Simulation summary

Compound & Symmetry & System & Functional & Result \\
\hline
Ba$_2$LuPO$_6$ & Fm-3m & - & optPBE-vdW & lowest optical phonon at the zone centre (negative if imaginary) 135.2 cm⁻¹ \\
cubic perovskite CaNbO3 & Pm-3m & - & HSE06 & lowest optical phonon at the zone centre (negative if imaginary) -82.43 cm⁻¹ \\
PbIrF$_6$ & R-3 & - & r2SCAN & lowest optical phonon at the zone centre (negative if imaginary) 77.51 cm⁻¹ \\
V$_2$B$_3$ & Cmcm & uniaxial strain ε = +2% along [100] & PBEsol & lowest optical phonon at the zone centre (negative if imaginary) 189.9 cm⁻¹ \\
ordered Ge$_{0.25}$Sn$_{0.75}$ & I-42d & - & MACE-MPA-0 (machine-learned potential) & lowest optical phonon at the zone centre (negative if imaginary) 32.29 cm⁻¹ \\
CsRb$_2$As & Fm-3m & - & PBEsol & lowest optical phonon at the zone centre (negative if imaginary) 47.80 cm⁻¹; birefringence (extraordinary less ordinary index) 0.000 \\
Pd$_7$Pb & I4/mmm & - & GFN1-xTB (tight binding) & lowest optical phonon at the zone centre (negative if imaginary) 69.60 cm⁻¹ \\
CdAl4As4Se & R3m & - & PET-OMat-S (machine-learned potential) & lowest optical phonon at the zone centre (negative if imaginary) 36.12 cm⁻¹; mean lattice thermal conductivity at 300 K 13.34 W/(m K); lattice thermal conductivity across the c axis at 300 K 17.58 W/(m K); lattice thermal conductivity along the c axis at 300 K 4.850 W/(m K); mean lattice thermal conductivity at 300 K with a single isotope of each element 13.44 W/(m K) \\